| compound | space group | system | theory | density of states within about 0.4 eV of the Fermi level [states/eV per atom] |
|---|---|---|---|---|
| β-Cr₂N | P3̄1m | - | r2SCAN meta-GGA | 1.024 |
| monoclinic zirconium molybdenum tin sulfide ZrMo₂SnS₈ | P2/m | at a pressure of 4 GPa | DFT-LDA | 0.339 |